Computed values

We ran r2SCAN+rVV10 on PtSb2S4 (space group P-1) and found that its magnetic moment per formula unit is 0.00 μB.
When TmAg4Al (space group Cmc2_1) is calculated with r2SCAN (remark: 4f moments left out), the total magnetic moment is 0.00 μB per formula unit.